First-principles data

- In4Sn3O12 (P1), In on Sn's site, site 1a at 0.26 0.08 0.54: r2SCAN with HSE06 band edges FWHM at room temperature of the luminescence from electron capture by a centre of charge 0 0.62 eV
- Zn5In2Te8 (I-4m2): r2SCAN+rVV10 shifted to the HSE06 gap calculated offset of the absorption onset above the band gap 0.12 eV, direct optical absorption onset E_onset at 10 μm⁻¹ 2.63 eV, direct optical absorption coefficient α at λ = 589 nm 3.0 per μm, ideal solar cell efficiency for a 0.5 μm thick absorber with direct absorption only 27.3 %
- NiV₂Te₂O₁₀ (P1̄): r2SCAN+U shortest V–O distance 1.65 angstrom, shortest Te–O distance 1.90 angstrom, shortest Ni–O distance 2.03 angstrom
- CuCo2F9 (C2): r2SCAN+U energy above hull (E_hull) 25 meV per atom, density 3.62 g/cm^3